Computed values

* F-43m YPtSb(100) on P4/nmm BaHfN2(001): r2SCAN+rVV10 with HSE06 band edges VBO (YPtSb relative to BaHfN₂) 0.552 eV, CBO (YPtSb relative to BaHfN₂) -0.947 eV
* AgCaO₈S₂ (space group P1̄): DFT-r2SCAN 24 component of the elastic stiffness tensor in Voigt notation -5.7 GPa, 25 component of the elastic stiffness tensor in Voigt notation -3.8 GPa, 26 component of the elastic stiffness tensor in Voigt notation 6.3 GPa, 34 component of the elastic stiffness tensor in Voigt notation -19.9 GPa, 35 component of the elastic stiffness tensor in Voigt notation -4.5 GPa, 36 component of the elastic stiffness tensor in Voigt notation 6.2 GPa
* AlMnSi (space group Pnma): r2SCAN + SOC (remark: The undoped crystal's own electrons and holes change the coefficient by 10 μV/K or more up to 10¹⁸ per cm³ at 600 K and up to 10¹⁹ at 900 K, and the second set's often at heavier doping and lower temperature too. Those values, of which some even have their sign reversed, hang on the gap, and on giving electrons and holes the same relaxation time) Seebeck coefficient α at 600 K without doping -58 μV/K, Seebeck coefficient α at 900 K without doping -94 μV/K
* GaAl6As7 (space group I-4m2): r2SCAN+rVV10 volume 22.7 Å³ per atom